First-principles data

formula	space group	method	result
V5Cr4Rh	No. 123	r2SCAN	cell volume 128.4 Å³; number of formula units Z 1
TaW3Se8	No. 25	optPBE-vdW	cell volume (Z = 1) 264.7 Å³
C15 ScAl2	-	WC	cell volume (24 atoms) 428.7 Å³
IrSb	P63/mmc	PBEsol	cell volume (4 atoms) 77.23 Å³
Nb3Mo2WC2N4	No. 8	HSE06	cell volume (Z = 2) 249.4 Å³; volume per atom 10.39 Å³
Na2CuSb	No. 63	r2SCAN+rVV10	cell volume 382.9 Å³; number of formula units Z 4
Ta2NbAsO10	Amm2	PET-OMat-S+D3(BJ) (machine-learned potential)	cell volume (28 atoms) 454.1 Å³
Ba2IrH5	No. 107	PBEsol	cell volume (16 atoms) 251.7 Å³
Ti5Cd3	No. 65	LDA	cell volume (16 atoms) 271.4 Å³
Ba8La15RhO32	No. 166	HSE06	cell volume (hexagonal axes) 3345 Å³; number of atoms in the cell 168
ordered CdSe0.25S0.75	No. 31	HSE06+D3	cell volume (16 atoms) 404.5 Å³; volume per atom 25.28 Å³
PbIn9	C2	PBEsol	cell volume 523.1 Å³; number of formula units Z 2
CuInAl2Ga2O8	No. 44	r2SCAN	cell volume (Z = 2) 289.9 Å³
Hf3ZrS8	R-3m	rev-vdW-DF2	cell volume (hexagonal axes, 36 atoms) 815.7 Å³
LaMgZn17	No. 160	r2SCAN	cell volume (hexagonal axes) 901.7 Å³; number of atoms in the cell 57; volume per atom 15.82 Å³
Li2LaRuO6	No. 225	MACE-MPA-0 (machine-learned potential)	cell volume 601.9 Å³; number of atoms in the cell 40; volume per atom 15.05 Å³
Si5C	No. 44	PBEsol	cell volume 195.1 Å³; number of atoms in the cell 12; volume per atom 16.26 Å³
ordered In0.75Ga0.25Sb	No. 123	r2SCAN	cell volume 217.6 Å³; number of atoms in the cell 8
LaIrH6	R-3m	TM	cell volume (hexagonal axes, 24 atoms) 217.1 Å³; volume per atom 9.047 Å³
Ge2H2Cl4	P21/c	LDA	cell volume (16 atoms) 328.2 Å³; volume per atom 20.51 Å³
B2 ZnY	-	PET-OMat-S (machine-learned potential)	cell volume 45.84 Å³; number of atoms in the cell 2; volume per atom 22.92 Å³
Na2BaPu2O7	No. 139	r2SCAN	cell volume (Z = 2) 371.5 Å³; volume per atom 15.48 Å³
B2NAs	No. 25	rev-vdW-DF2	cell volume 108.5 Å³; number of formula units Z 2
MgPtPdSn	No. 47	LDA	cell volume 64.83 Å³; number of atoms in the cell 4; volume per atom 16.21 Å³